First-principles data

rVV10 gives Zr2Ti2Se7S [Cm] a N(E) within ~0.4 eV of EF of 0.282 states/eV per atom and a Γ-point frequency of the computational cell's topmost phonon branch of 299.4 cm-1.
WC predicts that D024 TiPt3 has a N(E) within ~0.4 eV of EF of 0.546 states/eV per atom.
HSE06 predicts that W5Se8Te2 [P3m1] has a N(E) within ~0.4 eV of EF of 0.297 states/eV per atom.
r2SCAN gives B substituting for O in MgY3O [C2/m] (1 in 7) a N(E) within ~0.4 eV of EF of 0.706 states/eV per atom.
r2SCAN gives N substituting for C (site 2 of 3) in Ti6C5F [C2/m] (1 in 20) a N(E) within ~0.4 eV of EF of 0.318 states/eV per atom.
r2SCAN predicts that a neutral Ni vacancy in MgNiIn5 [P4/mmm] (28-atom cell) has a N(E) within ~0.4 eV of EF of 0.407 states/eV per atom.
PBEsol+SOC gives Hf8Co2MgAg [I4/mmm] a N(E) within ~0.4 eV of EF of 0.737 states/eV per atom, a largest single-site spin moment (m_max) of 0.653 μ_B and a largest single-atom μ_orb (magnitude) of 0.049 μ_B.
vdW-DF-cx predicts that In substituting for Pd in Pd2Sn3 [P63/mmc] (1 in 12) has a N(E) within ~0.4 eV of EF of 0.392 states/eV per atom.